First-principles data

crystal; space group; theory; remark; result
ST12 carbon; -; DFT (PBEsol); -; "unit-cell volume 66.59 Å³; number of atoms in the cell 12"
GeSc2Se2Te2; R-3m; DFT (PBEsol); -; "unit cell volume (hexagonal axes) 580.2 Å³; number of atoms in the cell 21"
PdIn4 intermetallic; I4_1/a; DFT (PBEsol); -; cell volume V (20 atoms) 452.7 Å³
GeC7; P-43m; DFT (PBEsol); -; cell volume (Z = 1) 56.61 Å³
ScZnAg2 intermetallic; P4mm; DFT-LDA; -; "volume of the unit cell 66.51 Å³; number of formula units Z 1"
Cs2ZnGe3S8; P2_1/c; HSE06+D3; it relaxed far from the starting structure; "unit cell volume 1468 Å³; number of atoms in the cell 56; volume per atom 26.22 Å³"
Cs2Hg3Te4; Ibam; r²SCAN+rVV10; -; volume of the conventional unit cell (36 atoms) 1373 Å³
chalcopyrite copper gallium selenide; -; r²SCAN+rVV10; -; "unit cell volume 344.3 Å³; number of atoms in the cell 16"
MgZn4Se2Te3; R3m; DFT (PBEsol); -; cell volume V (hexagonal axes, 30 atoms) 798.5 Å³
vacancy-ordered double perovskite Cs2SnBr6; Fm-3m; MACE-MPA-0 (machine-learned potential); -; "volume of the conventional unit cell 1423 Å³; number of atoms in the cell 36"
V4O9; Cmmm; r²SCAN+U; -; cell volume V (52 atoms) 652.1 Å³
CaYAuIn intermetallic; P4mm; r2SCAN meta-GGA; -; volume of the conventional unit cell (4 atoms) 101.9 Å³
R-phase BFO; -; r²SCAN+U+rVV10; -; "unit cell volume (hexagonal axes) 369.9 Å³; number of atoms in the cell 30; volume per atom 12.33 Å³"
Ag2AlGaS4 (silver aluminum gallium sulfide); I-4; r2SCAN meta-GGA; -; "cell volume V 341.9 Å³; number of atoms in the cell 16"
Bi4Re2O13; P21; r2SCAN meta-GGA; -; "unit cell volume (Z = 2) 630.8 Å³; volume per atom 16.60 Å³"
Rh4Pd2Be5; I4mm; r2SCAN meta-GGA; -; unit cell volume (Z = 2) 243.1 Å³